Calculated properties

Task: estimate the r2SCAN+rVV10 result for KBiMgBr6 (P312).
Answer: energy above the hull (EAH) 21 meV atom⁻¹, cohesion energy 2.95 eV per atom, mass per unit volume 4.09 g cm⁻³ and E_form (SOC) -1.329 eV per atom

Q: What does r2SCAN+rVV10 give for 61.1HfO2·30.6Sc2O3·8.3Y2O3 glass (remark: a learned potential made the glass)?
A: The dens. is 6.69 g cm⁻³.

Q: What does r²SCAN give for AgFeP (#129) (at 1.5 GPa)?
A: The average volume per atom is 13.7 A^3/atom.

Q: What does r2SCAN+rVV10 with HSE06 band edges give for a Na3OCl(110)/CuInS2(110) heterostructure?
A: The valence-band offset (Na3OCl minus CuInS2) is -0.788 eV and the conduction-band offset (Na3OCl minus CuInS2) is 1.68 eV.

Q: What does r²SCAN give for BiHg2O6Sb (#148)?
A: The mass per unit volume is 9.772 g cm⁻³, the average distance from each atom to its closest neighbor is 2.080 Å, the a is 5.781 Å, the cell length c is 14.58 Å and the average Hg-site bond length (3 nearest neighbors) is 2.217 Å.

Q: What does r²SCAN give for La12Rh2Ir5 (C2/m)?
A: The mean Bader effective charge Q_B of La is 1.17 e, the mean Bader effective charge Q_B of Rh is -1.66 e and the mean Bader effective charge Q_B of Ir is -2.15 e.

Task: estimate the r2SCAN+rVV10 result for CuSe4SrTh (#11).
Answer: Cu 3d PDOS per atom integrated over occupied states 9.7, occupied Cu 3d band centre relative to E_F -2.83 eV, Th 6d PDOS per atom integrated over occupied states 2.4, Th 5f PDOS per atom integrated over occupied states 0.6, occupied Th 5f band centre relative to E_F -2.26 eV and Se 4p PDOS per atom integrated over occupied states 4.7

Task: estimate the r²SCAN result for Bi2Li6O7 (#14).
Answer: average atomic basin volume of lithium from Bader analysis 3.3 Å^3, average atomic basin volume of bismuth from Bader analysis 14.9 Å^3 and average atomic basin volume of oxygen from Bader analysis 17.4 Å^3

Q: What does r²SCAN give for CaO11Ti5 (#62)?
A: The mass per unit volume is 3.75 g cm⁻³, the energy above the lowest-energy combination of other phases is 1 meV atom⁻¹ and the cohesion energy is 6.70 eV per atom.

Task: estimate the r²SCAN result for AuCu7Pd4 (#164).
Answer: lightness in the CIE L*a*b* color space 83, CIELAB a* 1, b* 7 and CIE 1976 a,b chroma 7

Q: What does r²SCAN give for Fe4Co3Ni (Im-3m)?
A: The average volume per atom is 11.4 A^3/atom.

Task: estimate the r²SCAN result for MgNi8Sc3 (#160).
Answer: Sc 3d projected DOS at the Fermi level (states/eV per Sc atom) 0.34 and Ni 3d projected DOS at the Fermi level (states/eV per Ni atom) 0.59

Q: What does r2SCAN+rVV10 shifted to the HSE06 gap give for Bi2K5Rb (#156)?
A: The ordinary refractive index at 589 nm is 2.97 and the n (E ∥ c, λ = 589 nm) is 2.47.

Task: estimate the r²SCAN result for the 121Sb Mössbauer effect in Ca3La2O14Sb3 (#12).
Answer: mean isomer shift δ with respect to InSb 8.14 mm/s

Task: estimate the HSE06 result for germanium replacing tin (12-fold site) in Mn3Se2Sn2 (#166) (1 in 8).
Answer: M_tot per cell 40.21 μ_B and largest local magnetic moment (spin contribution) 3.532 μ_B

Q: What does r²SCAN give for Ag2CuS4Te (#82)?
A: The imaginary part of the interband dielectric function at 3 eV is 7.7 and the imaginary part of the interband dielectric function at 5 eV is 4.4.

Q: What does r²SCAN give for BaIn2O6Sr2 (#107)?
A: The principal component of the electric field gradient at the barium site is -11.6 ×10²¹ V/m², the EFG asymmetry parameter η at the Ba site is 0.00, the Ba quadrupolar coupling constant C_Q (absolute value) is 66.4 MHz and the position of the highest-frequency peak in the barium NQR spectrum is 33.2 MHz.

Task: estimate the PBEsol result for CdCu2S2SnTe2 (#42).
Answer: lowest zone-center optical phonon frequency (negative if imaginary) 44.26 cm^-1, mean κ_lat (T = 300 K) 3.606 W/(m K) and direction-averaged lattice contribution to the thermal conductivity at 300 K with every element isotopically pure 3.651 W/(m K)

Q: What does r2SCAN shifted to the HSE06 gap with spin–orbit coupling give for BaI8Rb6 (#225)?
A: The static index of refraction (electronic only) is 1.70, the clamped-ion dielectric permittivity ε(∞) is 2.89, the refractive index at a wavelength of 589 nm is 1.74, the ν_d is 25, the direct absorption onset at α = 1 μm⁻¹ is 4.76 eV and the theoretical blueshift of the absorption onset from the bandgap is 0.02 eV.

Task: estimate the PBEsol result for CdHg5S4Te2 (#156) (+3% uniaxial strain along [11-20]).
Answer: lowest zone-center optical phonon frequency (negative if imaginary) 14.67 cm^-1

Q: What does optPBE-vdW give for a 2D form of Hf2Se5Te3Ti2 (#6) (3 layers)?
A: The workfunction is 5.20 eV.

Q: What does HSE06+D3 give for InS3Y (#11)?
A: The net magnetization is 0.00 μ_B/atom.

Q: What does r2SCAN+rVV10 with HSE06 band edges give for lithium replacing mercury in HgMg3Te4 (#215) (remark: further charges may be stable)?
A: The 300 K emission peak width (FWHM) for capture of a CBM electron by the 0 charge state is 0.39 eV.

Q: What does HSE06 with spin–orbit coupling give for the GaAs0.875Sb0.125/In0.4375Al0.5625As interface, (001) orientation, at the in-plane lattice constant of In0.3125Ga0.6875As?
A: The conduction-band offset (In0.4375Al0.5625As minus GaAs0.875Sb0.125) is 0.328 eV, the valence-band offset (GaAs0.875Sb0.125 minus In0.4375Al0.5625As) is 0.467 eV, the theoretical band gap E_g of GaAs0.875Sb0.125 is 0.823 eV and the theoretical band gap E_g of In0.4375Al0.5625As is 1.619 eV.

Task: estimate the r²SCAN result for BaMg9Zn2 (I41/amd).
Answer: density of states at the Fermi level 0.35 per eV per atom

Task: estimate the HSE06 result for TaCuGa2 (P4/mmm).
Answer: Θ_D (elastic) 381.6 K

Task: estimate the r2SCAN+rVV10 result for the Na(110)/CuS2(110) interface, coincidence cell 3.
Answer: work of separation W_sep 2.47 J/m2, minimum interfacial distance 2.59 Å and contact potential -2.44 eV

Task: estimate the r²SCAN result for alpha-cerium trialuminide (#194).
Answer: σ_abs/V for a small spherical nanoparticle in water at λ = 400–700 nm 14 μm²/μm³ and σ_abs/V for a small spherical nanoparticle in water at λ = 700–1350 nm 4.0 μm²/μm³

Task: estimate the HSE06 result for Al2GeS (#33).
Answer: net magnetization 0.00 μ_B/atom

Q: What does r2SCAN+rVV10 give for Pd(AsF6)Cl (P1)?
A: The Pd 4d PDOS per atom integrated over occupied states is 8.6, the barycentre of the filled part of the Pd 4d band referenced to the valence band edge E_v is -1.38 eV, the As 4s PDOS per atom integrated over occupied states is 0.6, the barycentre of the filled part of the As 4s band referenced to the valence band edge E_v is -11.06 eV, the As 4p PDOS per atom integrated over occupied states is 0.9 and the barycentre of the filled part of the As 4p band referenced to the valence band edge E_v is -7.31 eV.

Q: What does HSE06 give for BaLa4Si3O13 (P63)?
A: The theoretical minimum vertical gap between the valence and conduction bands is 6.46 eV and the theoretical SOC-corrected band gap is 6.43 eV.

Q: What does HSE06+D3(BJ) give for C10H12N2Te4 (#2)?
A: The theoretical E_g is 2.40 eV.